LDA run on S4SeTeY4 (C2/m) finished: cell volume V (20 atoms) = 538.2 Å³, volume per atom = 26.91 Å³
LAK run on A15 IrV3 finished: cell volume V (Z = 2) = 110.4 Å³
PET-OMAD-S (machine-learned potential) run on Al2GaInN4 (P-42m) finished: cell volume V (8 atoms) = 94.83 Å³
MACE-MPA-0 (machine-learned potential) run on AlFeLa2O6 (P4/mmm) finished: cell volume V = 116.8 Å³, number of formula units Z = 1, volume per atom = 11.68 Å³
PBE run on CuDyMnSn2 (P4/nmm) finished: cell volume V (10 atoms) = 211.8 Å³
PBEsol run on CaN4Sr7 (R3m) finished: cell volume V (hexagonal axes) = 1004 Å³, number of atoms in the cell = 36, volume per atom = 27.88 Å³
MACE-MPA-0 (machine-learned potential) run on HfN2VZr2 (Amm2) finished: cell volume V = 175.2 Å³, number of atoms in the cell = 12
PET-OMat-S (machine-learned potential) run on Zr4NiGa (P4/mcc) finished: cell volume V = 233.2 Å³, number of formula units Z = 2